First-principles data

| compound | space group | theory | remark | ΔE_f [eV/atom] |
|---|---|---|---|---|
| InNiCsF6 | Imma, #74 | r2SCAN+U | - | -2.75 |
| CaRuInGe2 | C2/m | r2SCAN | - | -0.40 |
| Hf5ZrMnCd5 | Imm2 | HSE06 | doubtful: it includes the strain energy of another functional's geometry | 0.13 |
| BaAu7Ge2 | Cmmm | r2SCAN | - | -0.24 |